Compound & Space group & Case & Functional & Remark & Result & expt. \\
\hline
CuAl$_2$O$_4$ & Cm, monoclinic & - & HSE & - & calculated band gap E$_g$ 0.8 eV & - \\
Ba3ZnRu2O9 & P-3m1 & - & r²SCAN & - & dE_g/dP -5.5 meV/GPa; calculated ∂E$_g$/∂(ln V) 0.83 eV; calculated change in the smallest direct energy gap per unit volumetric strain 0.64 eV; d(log moment)/d(log volume) 0.39; B 150 GPa & - \\
SnO on PtSTe & - & - & r2SCAN+rVV10 with HSE06 band edges & this method failed a lab check: barrier for holes & barrier height for holes going from PtSTe to SnO 1.20 eV & - \\
Ba$_3$Sr$_6$Ag & P2$_1$/m, monoclinic & - & r²SCAN & - & barium 5d density of states at the Fermi energy per eV per barium atom 0.92; strontium 4d density of states at the Fermi energy per eV per strontium atom 0.60; silver 4d density of states at the Fermi energy per eV per silver atom 0.019 & - \\
MgIn$_4$SnSe$_8$ & R3m, rhombohedral & - & HSE & - & calculated E$_g$ (with SOC) 0.00 eV & - \\
Mg$_2$Pt$_3$O$_8$ & C2/m, monoclinic & Pt$_{\mathrm{Mg}}$ & r2SCAN with HSE06 band edges & - & E$_{ZPL}$ (electron capture, initial charge +1) 1.74 eV; Franck-Condon shift d$_{FC}$ for capture of an electron by a center of charge +1 0.34 eV; average phonon energy for electron capture in charge state +1 44 meV; Huang–Rhys factor S (lower bound, electron capture, q = +1) 7.8; configuration-coordinate crossing-point barrier for electron capture by the +1 charge state 1.41 eV; luminescence band maximum for radiative capture of an electron by the defect with charge +1 1.39 eV & - \\
CdInPS & R3m, rhombohedral & - & r2SCAN and r2SCAN+rVV10 & - & maximum Pockels coefficient r$_{max}$ 3.09 pm/V; maximum electro-optic figure of merit n³r 59.9 pm/V; largest n³r divided by the dielectric constant along the field 5.55 pm/V & - \\
Sc$_4$BSeS$_2$ & I$\bar{4}$m2, tetragonal & - & r²SCAN & metallic, and in good metals electrons carry most of the heat & B/G 1.38; longitudinal elastic wave velocity (v$_l$) 7.02 km s⁻¹; transverse acoustic velocity 4.26 km s⁻¹; average sound velocity 4.71 km s⁻¹; Debye characteristic temperature 537 K; minimum lattice thermal conductivity 1.3 W/m·K & - \\
RbScSnBr$_6$ & P312, trigonal & - & MACE-MPA-0 (machine-learned potential) & - & arithmetic mean of the Voigt and Reuss shear moduli 3.84 GPa; E$_{Hill}$ 10.16 GPa; c$_{11}$ 21.07 GPa; c$_{12}$ 12.79 GPa; c$_{13}$ 6.85 GPa; c$_{33}$ 7.60 GPa & - \\
ZrTa$_2$Ti$_3$Sn$_3$ & Amm2, orthorhombic & - & r²SCAN & - & mean atomic volume 19 Å3/atom & - \\
Zr$_6$SnSi$_2$ & Pnnm, orthorhombic & - & r²SCAN & the magnetic order is undecided & net magnetization 0.1 μ_B/atom & - \\
Mg$_4$Ir$_2$SnGe & P$\bar{6}$m2, hexagonal & - & r²SCAN & - & reflectance at a wavelength of 450 nm 44 %; reflectance at a wavelength of 550 nm 49 %; reflectance at a wavelength of 633 nm 52 %; reflectance at a wavelength of 650 nm 52 % & - \\
CuAgSiSe$_3$ & P2$_1$, monoclinic & - & r2SCAN+D4 & - & mean atomic volume 22 Å3/atom & - \\
AgPtAsS$_2$ & Cmc2$_1$, orthorhombic & - & HSE06 + SOC & - & equilibrium electron-hole pair density of the undoped crystal at 600 K 5.2e+16 per cm³; equilibrium electron-hole pair density of the undoped crystal at 900 K 1.2e+18 per cm³ & - \\
σ-Ta$_2$Al & - & +1% uniaxial strain along [100], other dimensions held & GGA-PBEsol & - & calculated band gap E$_g$ 0.0 eV & unstrained Ta2Al (P42/mnm): band gap = 0 eV (metallic, no gap) \\
CsMgH3 & R-3m & Sr on Cs's site, site 6c at 0 0 0.21, in equilibrium with the phases into which the crystal would decompose & r2SCAN with HSE06 band edges & further charges may be stable & formation energy at the VBM for charge state +1 -2.00 eV; formation energy at the VBM for charge state -1 5.99 eV & - \\
RbCuI$_2$Cl$_6$ & P$\bar{1}$, triclinic & - & r2SCAN+rVV10 & - & nearest-neighbour bond length d(Cu–Cl) 2.17 Å; nearest-neighbour bond length d(I–Cl) 2.45 Å; nearest-neighbour bond length d(Rb–Cl) 3.24 Å & - \\
ordered Zr$_{0.5}$Ti$_{0.5}$ & P$\bar{6}$m2, hexagonal & 3 + 3 superlattice & PBEsol+DMFT & - & maximum long-time d-shell magnetic moment in the paramagnetic phase 0.156 μ_B; largest instantaneous d-shell moment m$_{inst}$ 1.671 μ_B; quasi-particle mass in units of the bare band mass 1.117 & - \\
Sr$_2$Fe$_2$Ge$_2$C & C2/m, monoclinic & - & r²SCAN & - & largest sphere-integrated spin magnetic moment 1.94 μ_B & - \\
melt-quenched amorphous Si$_{0.75}$Sr$_{0.15}$Al$_{0.1}$O$_{0.737}$N$_{0.708}$ & - & - & r²SCAN & a learned potential made the glass & static dielectric constant 7.78 & - \\
Ca$_2$C$_3$ & Fdd2, orthorhombic & - & r²SCAN & - & ΔH$_f$ -0.1 eV/atom & - \\
SbRhF$_6$ & R$\bar{3}$, rhombohedral & - & evGW0@PBEsol & - & calculated direct band gap 3.847 eV & - \\
Cs$_2$NaNpF$_6$ & Fm$\bar{3}$m, cubic & - & r²SCAN & - & ΔH$_f$ -3.4 eV/atom & - \\
LaCuMg$_2$S$_4$ & Cmcm, orthorhombic & n-type conduction & HSE06 + SOC & - & Seebeck coefficient α for a doping density of 1e+18/cm³ at 300 K -386 μV/K; Seebeck coefficient α for a doping density of 1e+19/cm³ at 300 K -197 μV/K; Seebeck coefficient α for a doping density of 1e+20/cm³ at 300 K -65 μV/K & - \\
Fe$_2$CoNi$_5$ & Pmmm, orthorhombic & +2.4% uniaxial strain along [001] & GGA-PBEsol & - & cell parameter a 3.429 Å; lattice constant b 3.507 Å; c lattice constant 7.088 Å; mass density 9.042 g/cc; mean NN distance 2.452 Å; shortest Co nearest-neighbour distance 2.452 Å & - \\
Sr$_3$PbTe$_4$ & Pmmm, orthorhombic & neutral Te$_{\mathrm{i}}$, 32-atom cell, from the pure elements & HSE & doubtful: it includes the strain energy of another functional's geometry & ΔE$_f$ 2.0 eV & - \\
YPSe2S2 & P-1 & at 600 K & r2SCAN+rVV10 & - & 50% thermal conductivity accumulation frequency 33 cm⁻¹; 90% thermal conductivity accumulation frequency 99 cm⁻¹ & - \\
AlIn$_2$N$_2$P & P3m1, trigonal & - & r²SCAN & - & cell parameter a 3.559 Å; c lattice constant 9.083 Å; mass density 5.258 g/cc; mean NN distance 2.103 Å; shortest Al nearest-neighbour distance 1.860 Å; longest Al–neighbour distance in the first coordination sphere 2.114 Å & - \\
Y$_2$Ag$_3$BiS$_6$ & C2/m, monoclinic & (100) surface plane, AgBiS$_2$ termination above YAgS$_2$, from the bulk band edges & HSE & - & E$_{vac}$ − E$_{CBM}$ 3.4 eV & - \\
Fe$_4$Al$_3$Si & P4/mmm, tetragonal & - & r²SCAN & - & imaginary part of the dielectric constant due to interband transitions at 3 eV 13; imaginary part of the dielectric constant due to interband transitions at 5 eV 7.8 & - \\
monolayer antimonene on Sn(100) & - & - & r2SCAN+rVV10 & - & unrelaxed separation energy per unit area 0.452 J m⁻²; interlayer distance 3.086 Å; work function Φ of the contact 4.173 eV & - \\
AgHg2AlTe4 & I-42m & Te vacancy, in the growth that favours it most & r2SCAN+rVV10 with HSE06 band edges & - & formation energy ΔE$_f$ with the Fermi level at the center of the bandgap 1.39 eV & - \\